Calculated properties

When YPSe3S (space group P-1) is calculated with r²SCAN+rVV10, the 1D u_rms(Y) at 298 K is 0.135 Å, the 1D u_rms(P) at 298 K is 0.123 Å, the 1D u_rms(Se) at 298 K is 0.139 Å and the 1D u_rms(S) at 298 K is 0.140 Å.
When CsAgHBr3 (space group C2/m) is calculated with r²SCAN + spin-orbit coupling, the valence-band spin-splitting energy is 0.00 meV, the linear-in-k valence-band spin-splitting parameter is 0.00 eV Å, the spin-splitting energy ΔE (CB) is 0.00 meV and the conduction band spin splitting parameter αc is 0.00 eV Å.
We ran r²SCAN on the (100) surface of Fe5Sn (space group C2/m) (14.3 Å film) and found that its mean distance to the closest neighbouring atom is 2.459 Å, its film thickness measured between the outermost atomic centers is 13.12 Å and its closest atom–atom distance is 2.310 Å.
We ran r²SCAN+rVV10 on InAlS3 (space group Cmc21) and found that its E_above_hull is 3 meV atom⁻¹, its cohesive energy per atom is 4.14 eV atom⁻¹ and its ρ is 3.55 g/cm³.